DFT results

We ran r2SCAN on NaTPB (space group I-42m) and found that its ordinary refractive index is 1.693 and its nc is 1.627.